First-principles data

hybrid DFT (HSE06) gives LiBiF4 (I41/a) a calculated band gap of 6.28 eV.
optPBE-vdW predicts that monoclinic MoPt₂Se₅Te (Cm) ([010] axis strained uniaxially by +0.75%) (remark: doubtful: the gap is so narrow that the bands may be crossed or inverted) has a calculated band gap of 0.13 eV.